Calculated properties

We ran LDA on CdCo2SnO6 (R3) and found that its cell volume (hexagonal axes) is 306.8 Å³ and its number of atoms in the cell is 30. When Cr2Nb3N6 (P63/mcm) is calculated with r2SCAN, the cell volume (22 atoms) is 231.0 Å³ and the volume per atom is 10.50 Å³. We ran PET-OMat-S (machine-learned potential) on Ti6CrSb2 (Amm2) and found that its cell volume (Z = 2) is 318.5 Å³. We ran PET-MAD-S 1.6 (machine-learned potential) on Sc3Al2N5 (R-3m) and found that its cell volume (hexagonal axes) is 301.6 Å³ and its number of atoms in the cell is 30. We ran r2SCAN on hexagonal GaTe (P63/mmc) and found that its cell volume is 254.4 Å³ and its number of formula units Z is 4. When PdTe5 (P2/m) is calculated with BEEF-vdW, the cell volume (Z = 1) is 182.4 Å³. We ran r2SCAN on K2PaWO6 (Fm-3m) and found that its cell volume (40 atoms) is 572.0 Å³. We ran PET-OMAD-S (machine-learned potential) on In2F3 (C2/m) and found that its cell volume is 358.7 Å³ and its number of atoms in the cell is 20. We ran SevenNet-l3i5 (machine-learned potential) on Na2Nb2Se3Te (Cm) and found that its cell volume is 355.2 Å³, its number of formula units Z is 2 and its volume per atom is 22.20 Å³. We ran r2SCAN on ZnMg5Se4Te2 (P3m1) and found that its cell volume (12 atoms) is 334.9 Å³. When antiperovskite Sr3SnO (Pm-3m) is calculated with MACE-MPA-0 (machine-learned potential), the cell volume is 137.4 Å³ and the number of formula units Z is 1. We ran BEEF-vdW on BaZn2Si (R3m) and found that its cell volume (hexagonal axes, 12 atoms) is 301.3 Å³.